Calculated properties

| Formula | Space group | Functional | Result |
|---|---|---|---|
| orthorhombic Al6Cr | Cmcm, orthorhombic | DFT-r2SCAN | bare plasma frequency ω_pl 2.10 eV; rms electron group velocity at E_F 2.52 ×10⁵ m/s; product of resistivity and mean free path 32.1 ×10⁻¹⁶ Ω m²; lowest Drude plasma frequency 1.81 eV; ω_p,max 2.44 eV; ρλ along the most favorable axis 25.2 ×10⁻¹⁶ Ω m² |
| monoclinic NbHfO4 | P2_1/c, monoclinic | DFT-r2SCAN | bare plasma frequency ω_pl 0.43 eV; rms electron group velocity at E_F 0.98 ×10⁵ m/s; product of resistivity and mean free path 315 ×10⁻¹⁶ Ω m²; lowest Drude plasma frequency 0.09 eV; ω_p,max 0.62 eV; ρλ along the most favorable axis 169 ×10⁻¹⁶ Ω m² |
| tetragonal In2ZnCu5 | P4/mmm, tetragonal | DFT-r2SCAN | bare plasma frequency ω_pl 8.51 eV; rms electron group velocity at E_F 13.2 ×10⁵ m/s; product of resistivity and mean free path 9.10 ×10⁻¹⁶ Ω m²; lowest Drude plasma frequency 8.21 eV; ω_p,max 8.65 eV; ρλ along the most favorable axis 8.80 ×10⁻¹⁶ Ω m² |
| monoclinic SnCe2Rb3S6 | C2/m, monoclinic | r2SCAN+rVV10 | bare plasma frequency ω_pl 0.02 eV; rms electron group velocity at E_F 0.01 ×10⁵ m/s; lowest Drude plasma frequency 0.01 eV; ω_p,max 0.02 eV |
| orthorhombic AlY3Si2 | Pnma, orthorhombic | DFT-r2SCAN | bare plasma frequency ω_pl 1.91 eV; rms electron group velocity at E_F 2.75 ×10⁵ m/s; product of resistivity and mean free path 39.2 ×10⁻¹⁶ Ω m²; lowest Drude plasma frequency 1.36 eV; ω_p,max 2.53 eV; ρλ along the most favorable axis 22.5 ×10⁻¹⁶ Ω m² |
| monoclinic TiFeKSe3 | P2_1/m, monoclinic | DFT-r2SCAN | bare plasma frequency ω_pl 0.84 eV; rms electron group velocity at E_F 1.56 ×10⁵ m/s; product of resistivity and mean free path 119 ×10⁻¹⁶ Ω m²; lowest Drude plasma frequency 0.25 eV; ω_p,max 1.09 eV; ρλ along the most favorable axis 74.3 ×10⁻¹⁶ Ω m² |
| tetragonal Zn4Pt5Ta | P4/mmm, tetragonal | DFT-r2SCAN | bare plasma frequency ω_pl 5.90 eV; rms electron group velocity at E_F 8.34 ×10⁵ m/s; product of resistivity and mean free path 12.4 ×10⁻¹⁶ Ω m²; lowest Drude plasma frequency 5.82 eV; ω_p,max 6.07 eV; ρλ along the most favorable axis 12.1 ×10⁻¹⁶ Ω m² |
| Sr3UZr2N6 | C2/m | DFT-r2SCAN | bare plasma frequency ω_pl 2.41 eV; rms electron group velocity at E_F 3.93 ×10⁵ m/s; product of resistivity and mean free path 34.3 ×10⁻¹⁶ Ω m²; lowest Drude plasma frequency 2.31 eV; ω_p,max 2.60 eV; ρλ along the most favorable axis 31.8 ×10⁻¹⁶ Ω m² |
| monoclinic Ga2Cu4Ti3 | C2/m, monoclinic | DFT-r2SCAN | bare plasma frequency ω_pl 3.91 eV; rms electron group velocity at E_F 4.12 ×10⁵ m/s; product of resistivity and mean free path 13.9 ×10⁻¹⁶ Ω m²; lowest Drude plasma frequency 2.49 eV; ω_p,max 5.78 eV; ρλ along the most favorable axis 6.87 ×10⁻¹⁶ Ω m² |
| Y6ScIn | P4/mmm | DFT-r2SCAN | bare plasma frequency ω_pl 1.83 eV; rms electron group velocity at E_F 2.13 ×10⁵ m/s; product of resistivity and mean free path 33.6 ×10⁻¹⁶ Ω m²; lowest Drude plasma frequency 1.59 eV; ω_p,max 1.93 eV; ρλ along the most favorable axis 30.3 ×10⁻¹⁶ Ω m² |
| cubic VRu2Ge | Fm-3m, cubic | DFT-r2SCAN | bare plasma frequency ω_pl 2.54 eV; rms electron group velocity at E_F 2.20 ×10⁵ m/s; product of resistivity and mean free path 17.9 ×10⁻¹⁶ Ω m²; degree of spin polarization of the current 94 % |
| monoclinic IrNiSb6 | C2/m, monoclinic | r2SCAN+rVV10 | bare plasma frequency ω_pl 2.24 eV; rms electron group velocity at E_F 3.39 ×10⁵ m/s; product of resistivity and mean free path 36.5 ×10⁻¹⁶ Ω m²; lowest Drude plasma frequency 2.06 eV; ω_p,max 2.46 eV; ρλ along the most favorable axis 29.7 ×10⁻¹⁶ Ω m² |
| CuZn15 | P-6m2 | DFT-r2SCAN | bare plasma frequency ω_pl 7.30 eV; rms electron group velocity at E_F 12.6 ×10⁵ m/s; product of resistivity and mean free path 12.6 ×10⁻¹⁶ Ω m²; lowest Drude plasma frequency 6.90 eV; ω_p,max 8.03 eV; ρλ along the most favorable axis 10.5 ×10⁻¹⁶ Ω m² |
| rhombohedral Fe9Ti2Zr | R-3m, rhombohedral | DFT-r2SCAN | bare plasma frequency ω_pl 3.12 eV; rms electron group velocity at E_F 3.68 ×10⁵ m/s; product of resistivity and mean free path 19.5 ×10⁻¹⁶ Ω m²; lowest Drude plasma frequency 2.85 eV; ω_p,max 3.25 eV; ρλ along the most favorable axis 17.9 ×10⁻¹⁶ Ω m² |
| hexagonal Co4TbB | P6/mmm, hexagonal | DFT-r2SCAN | bare plasma frequency ω_pl 3.23 eV; rms electron group velocity at E_F 3.03 ×10⁵ m/s; product of resistivity and mean free path 16.9 ×10⁻¹⁶ Ω m²; lowest Drude plasma frequency 2.80 eV; ω_p,max 3.95 eV; ρλ along the most favorable axis 15.0 ×10⁻¹⁶ Ω m² |
| Y4BiS2 | Cmcm | r2SCAN+rVV10 | bare plasma frequency ω_pl 2.16 eV; rms electron group velocity at E_F 3.84 ×10⁵ m/s; product of resistivity and mean free path 42.3 ×10⁻¹⁶ Ω m²; lowest Drude plasma frequency 1.75 eV; ω_p,max 2.59 eV; ρλ along the most favorable axis 32.7 ×10⁻¹⁶ Ω m² |